Computed values

hexagonal Ti6GeC4As [P-6m2] | r²SCAN with the coupling to phonons | linear specific heat coefficient γ_el (r2SCAN, incl. any SOC correction) 12.32 mJ/(mol K²)
Y4N3 [I-43m], spin-orbit: if heavy | r²SCAN with the coupling to phonons | linear specific heat coefficient γ_el (r2SCAN, incl. any SOC correction) 6.42 mJ/(mol K²)